First-principles data

AmAsO4 in I41/a, #88 by DFT-r2SCAN -> zz component of the As electric-field-gradient tensor in its principal axis system 3.24 ×10²¹ V/m², η of the EFG at As 0.00, As NQCC (absolute value) 24.3 MHz, highest As NQR frequency 12.2 MHz, zz component of the O electric-field-gradient tensor in its principal axis system 13.6 ×10²¹ V/m², η of the EFG at O 0.24
C4H4ClNOS in P21/c, #14 by r2SCAN+rVV10 -> zz component of the Cl electric-field-gradient tensor in its principal axis system 37.5 ×10²¹ V/m², η of the EFG at Cl 0.09, Cl NQCC (absolute value) 74.1 MHz, highest Cl NQR frequency 37.1 MHz
Se2SrTe in Cmc21, #36 by r2SCAN+rVV10 -> zz component of the Sr electric-field-gradient tensor in its principal axis system 3.15 ×10²¹ V/m², η of the EFG at Sr 0.34, Sr NQCC (absolute value) 23.2 MHz, highest Sr NQR frequency 3.83 MHz, zz component of the Te electric-field-gradient tensor in its principal axis system -94.7 ×10²¹ V/m², η of the EFG at Te 0.24
Ca3Fe4P4 in I-43m, #217 by DFT-r2SCAN -> zz component of the Ca electric-field-gradient tensor in its principal axis system -5.22 ×10²¹ V/m², η of the EFG at Ca 0.00, Ca NQCC (absolute value) 5.15 MHz, highest Ca NQR frequency 1.10 MHz, zz component of the Fe electric-field-gradient tensor in its principal axis system -1.84 ×10²¹ V/m², η of the EFG at Fe 0.00